DFT results

Compound; Space group; Case; Method; Adsorption energy of whole N2 in RPBE [eV]
Li4BaZn; P-6m2; (10-10) surface; RPBE; -0.65